{"compound": "Co2AlSi3", "space_group": "Pn-3m", "method": "DFT (r2SCAN)", "cell volume (Z = 2) [Å³]": 156.0}
{"compound": "hcp Cd", "space_group": "P63/mmc", "method": "WC", "unit cell volume (2 atoms) [Å³]": 41.31, "volume per atom [Å³]": 20.65}
{"compound": "MgBeZn4Se2Te4", "space_group": "Cm", "method": "hybrid DFT (HSE06)", "unit cell volume (Z = 2) [Å³]": 631.0}
{"compound": "Y2Sc2CSb2", "space_group": "I4/mmm", "method": "rVV10", "cell volume (Z = 2) [Å³]": 322.6}
{"compound": "Ba3InO", "space_group": "Pm-3m", "method": "DFT (LDA)", "unit-cell volume (5 atoms) [Å³]": 155.1}
{"compound": "Ta3Se", "space_group": "Pm-3n", "method": "WC", "unit cell volume [Å³]": 137.4, "number of atoms in the cell": 8}
{"compound": "LaLu5IrSe2", "space_group": "Amm2", "method": "DFT (PBEsol)", "cell volume (Z = 2) [Å³]": 416.2}
{"compound": "PdCuNiSn2", "space_group": "P3m1", "method": "SevenNet-0 (machine-learned potential)", "conventional cell volume [Å³]": 88.81, "number of atoms in the cell": 5}